Computed values

| crystal | symmetry | functional | largest paramagnetic-state d-shell local moment at long times [μ_B] | largest equal-time local magnetic moment of any d shell [μ_B] | mass enhancement factor |
|---|---|---|---|---|---|
| AuNi | Pm-3m | PBEsol+DMFT | 0.391 | 1.010 | 2.669 |
| V6AlGa | P-4m2 | PBEsol+DMFT | 0.508 | 1.955 | 1.424 |